HSE06 gives B12H12Zn in P-1 a computed least direct gap of 5.67 eV and a computed band gap with spin-orbit coupling of 5.64 eV.

r²SCAN gives Pb3SiZr5 in P6_3/mcm a plasma frequency of 2.63 eV, a rms Fermi velocity of 3.13 ×10⁵ m/s, a resistivity times mean free path of 23.7 ×10⁻¹⁶ Ω m², a lowest plasma frequency of 2.11 eV, a highest plasma frequency of 3.44 eV and a resistivity times mean free path along best axis of 15.8 ×10⁻¹⁶ Ω m².

r2SCAN+U+rVV10 predicts that Cl6NiRbRu in P312 has a distance to the next valence band of its spin of 0.00 eV.

phonons alone in PBEsol, at 300 K gives Ca2GePd2 in Fdd2 a mean free path of electrons at 300 K of 8.8 nm.